First-principles data

We ran DFT-PBEsol on IrBa(11-20) surface (space group P63/mmc, hexagonal) (d_slab = 10.5 Å) (remark: doubtful) and found that its N(E) within ~0.2 eV of E_F is 0.549 states/eV per atom. We ran r2SCAN+SOC on RuFeNa2S6 (space group R-3, rhombohedral) and found that its N(E) within ~0.2 eV of E_F is 0.675 states/eV per atom, its largest single-site spin moment (m_max) is 2.569 μ_B and its highest atom-resolved orbital moment m_L in absolute value is 0.029 μ_B. We ran rVV10 on AlInIr4Mn2 (space group P4/mmm, tetragonal) and found that its N(E) within ~0.2 eV of E_F is 0.600 states/eV per atom, its spin polarization near the Fermi level is 90.05 %, its isotropic shear modulus μ (Hill approximation) is 73.16 GPa, its Young's modulus (Voigt–Reuss–Hill average) is 195.9 GPa, its stiffness matrix element C11 is 330.0 GPa and its stiffness matrix element C12 is 92.81 GPa. We ran WC on AlPtRhMn (space group F-43m, cubic) (at the lattice parameters of MnCoPtAl) and found that its N(E) within ~0.2 eV of E_F is 0.480 states/eV per atom, its Fermi velocity averaged over the Fermi surface is 4.442 10⁵ m/s, its spin polarization near the Fermi level is -18.61 % and its largest single-site spin moment (m_max) is 3.550 μ_B. We ran hybrid DFT (HSE06) on ZrTi4C4 (space group I4/m, tetragonal) and found that its N(E) within ~0.2 eV of E_F is 0.211 states/eV per atom. When ZrSeTe (space group P3m1, trigonal) (ε_biax = +1.2% in the (0001) plane) is calculated with hybrid DFT (HSE06), the N(E) within ~0.2 eV of E_F is 0.124 states/eV per atom. We ran DFT-PBEsol on PdZr6Se2 (space group P-62m, hexagonal) and found that its N(E) within ~0.2 eV of E_F is 0.577 states/eV per atom. We ran DFT (r2SCAN) on a (10-10)-oriented film of Ga6YCa2 (~13 Å slab cut parallel to the {11-20} planes of the hexagonal parent structure) and found that its N(E) within ~0.2 eV of E_F is 0.468 states/eV per atom.